At the r²SCAN+rVV10 level, PrOI [P4/nmm] (T/K = 300) shows a size of cubic forces relative to harmonic forces in per cent for classical thermal motion of 15, a % of heat-carrying phonon scattering from 4ph processes of 11 and an off-diagonal contribution to lattice thermal conductivity in percent of 1.

At the r²SCAN level, Mg₂B₂O₅ [P1̄] (T/K = 600) shows a size of cubic forces relative to harmonic forces in per cent for classical thermal motion of 19, a % of heat-carrying phonon scattering from 4ph processes of 15 and an off-diagonal contribution to lattice thermal conductivity in percent of 16.

At the r²SCAN+U level, NiCrO₄ [Cmcm] (T/K = 600) shows a size of cubic forces relative to harmonic forces in per cent for classical thermal motion of 20, a % of heat-carrying phonon scattering from 4ph processes of 10 and an off-diagonal contribution to lattice thermal conductivity in percent of 6.

At the r²SCAN+U level, TlCrP2O7 [P21/c] (at 600 K) shows a size of cubic forces relative to harmonic forces in per cent for classical thermal motion of 18, a % of heat-carrying phonon scattering from 4ph processes of 26 and an off-diagonal contribution to lattice thermal conductivity in percent of 58.

According to r²SCAN+U, BiMg₂FeO₆ [R3] (T/K = 600) has a size of cubic forces relative to harmonic forces in per cent for classical thermal motion of 21, a % of heat-carrying phonon scattering from 4ph processes of 6 and an off-diagonal contribution to lattice thermal conductivity in percent of 12.

According to r²SCAN, FeAsP [P2₁/c] (T/K = 600) has a size of cubic forces relative to harmonic forces in per cent for classical thermal motion of 16, a % of heat-carrying phonon scattering from 4ph processes of 5 and an off-diagonal contribution to lattice thermal conductivity in percent of 1.

According to r²SCAN+rVV10, InSbS [Cm] (at 300 K) has a size of cubic forces relative to harmonic forces in per cent for classical thermal motion of 19, a % of heat-carrying phonon scattering from 4ph processes of 11 and an off-diagonal contribution to lattice thermal conductivity in percent of 1.

According to r²SCAN+U+rVV10, VOCl [Pmmn] (T/K = 300) has a size of cubic forces relative to harmonic forces in per cent for classical thermal motion of 16, a % of heat-carrying phonon scattering from 4ph processes of 21 and an off-diagonal contribution to lattice thermal conductivity in percent of 1.

At the r²SCAN+U level, CoWO₃F₂ [Cmcm] (T/K = 300) shows a size of cubic forces relative to harmonic forces in per cent for classical thermal motion of 14, a % of heat-carrying phonon scattering from 4ph processes of 18 and an off-diagonal contribution to lattice thermal conductivity in percent of 23.

At the r²SCAN+rVV10 level, Ba₂GaBiO [P2₁/m] (T/K = 300) shows a size of cubic forces relative to harmonic forces in per cent for classical thermal motion of 22, a % of heat-carrying phonon scattering from 4ph processes of 8 and an off-diagonal contribution to lattice thermal conductivity in percent of 3.

At the r²SCAN level, Ag₂GaAlO₄ [I4̄] (T/K = 300) shows a size of cubic forces relative to harmonic forces in per cent for classical thermal motion of 19, a % of heat-carrying phonon scattering from 4ph processes of 40 and an off-diagonal contribution to lattice thermal conductivity in percent of 29.

According to r²SCAN, MgBeSe₂ [Cm] (T/K = 300) has a size of cubic forces relative to harmonic forces in per cent for classical thermal motion of 19, a % of heat-carrying phonon scattering from 4ph processes of 8 and an off-diagonal contribution to lattice thermal conductivity in percent of 0.00.

According to r²SCAN, Sr₃NF₃ [Pm3̄m] (T/K = 300) has a size of cubic forces relative to harmonic forces in per cent for classical thermal motion of 18, a % of heat-carrying phonon scattering from 4ph processes of 14 and an off-diagonal contribution to lattice thermal conductivity in percent of 5.

At the r²SCAN level, LiAlB₁₄ [Imma] (T/K = 600) shows a size of cubic forces relative to harmonic forces in per cent for classical thermal motion of 17.

At the r²SCAN level, Ru₃IrO₈ [Immm] (T/K = 300) shows a size of cubic forces relative to harmonic forces in per cent for classical thermal motion of 12, a % of heat-carrying phonon scattering from 4ph processes of 3 and an off-diagonal contribution to lattice thermal conductivity in percent of 0.00.

According to r²SCAN, α-FeP4 [P21/c] (at 600 K) has a size of cubic forces relative to harmonic forces in per cent for classical thermal motion of 16, a % of heat-carrying phonon scattering from 4ph processes of 6 and an off-diagonal contribution to lattice thermal conductivity in percent of 4.

At the r²SCAN level, Ba2PrRuO6 [C2/m] (at 300 K) shows a size of cubic forces relative to harmonic forces in per cent for classical thermal motion of 15, a % of heat-carrying phonon scattering from 4ph processes of 18 and an off-diagonal contribution to lattice thermal conductivity in percent of 20.

At the r²SCAN+rVV10 level, Sr₆SeS₅ [C2/m] (T/K = 600) shows a size of cubic forces relative to harmonic forces in per cent for classical thermal motion of 25 and a % of heat-carrying phonon scattering from 4ph processes of 12.

According to r²SCAN, YIn(PO₄)₂ [I4̄m2] (T/K = 300) has a size of cubic forces relative to harmonic forces in per cent for classical thermal motion of 12, a % of heat-carrying phonon scattering from 4ph processes of 8 and an off-diagonal contribution to lattice thermal conductivity in percent of 4.

At the r²SCAN level, SrCoOSe [P6₃mc] (T/K = 300) shows a size of cubic forces relative to harmonic forces in per cent for classical thermal motion of 21, a % of heat-carrying phonon scattering from 4ph processes of 12 and an off-diagonal contribution to lattice thermal conductivity in percent of 1.

At the r²SCAN+U level, pseudobrookite Fe₂TiO₅ (T/K = 600) shows a size of cubic forces relative to harmonic forces in per cent for classical thermal motion of 21, a % of heat-carrying phonon scattering from 4ph processes of 15 and an off-diagonal contribution to lattice thermal conductivity in percent of 20.

According to r²SCAN, SiP2O7 [P21/c] (at 600 K) has a size of cubic forces relative to harmonic forces in per cent for classical thermal motion of 16, a % of heat-carrying phonon scattering from 4ph processes of 8 and an off-diagonal contribution to lattice thermal conductivity in percent of 9.

At the r²SCAN level, Ti5Si4 [Pnma] (at 300 K) shows a size of cubic forces relative to harmonic forces in per cent for classical thermal motion of 13, a % of heat-carrying phonon scattering from 4ph processes of 2 and an off-diagonal contribution to lattice thermal conductivity in percent of 4.

According to r²SCAN+rVV10, AgCuInGaTe₄ [I4̄] (T/K = 300) has a size of cubic forces relative to harmonic forces in per cent for classical thermal motion of 22, a % of heat-carrying phonon scattering from 4ph processes of 21 and an off-diagonal contribution to lattice thermal conductivity in percent of 2.

At the r²SCAN+rVV10 level, YCu₂ScTe₄ [P2/m] (T/K = 300) shows a size of cubic forces relative to harmonic forces in per cent for classical thermal motion of 22, a % of heat-carrying phonon scattering from 4ph processes of 17 and an off-diagonal contribution to lattice thermal conductivity in percent of 10.

At the r²SCAN+rVV10 level, C₂H₃K₂O₅P [P2₁/c] (T/K = 300) shows a size of cubic forces relative to harmonic forces in per cent for classical thermal motion of 15.